HSE06 gives Cu3Ni2Y2 (C2/m) (remark: doubtful: it includes the strain energy of another functional's geometry) a formation energy of -0.2 eV per atom.

r2SCAN+rVV10 predicts that Cs2H52Mg25 (C2/m) has a formation energy of -0.3 eV per atom.

r2SCAN predicts that SrPt2Al2 (P4/nmm) has a formation energy of -1.1 eV per atom.

r2SCAN+rVV10 predicts that LaNbS4 (P-1) has a formation energy of -1.6 eV per atom.

r2SCAN predicts that B4Ta2Zr (Immm) has a formation energy of -0.9 eV per atom.

r2SCAN predicts that Ag2Al7La2Y (R-3m) has a formation energy of -0.5 eV per atom.

r2SCAN predicts that Ag2HgSiSeS3 (Pmn21) has a formation energy of -0.4 eV per atom.

r2SCAN predicts that Ba2LaNbO6 (R-3) has a formation energy of -3.3 eV per atom.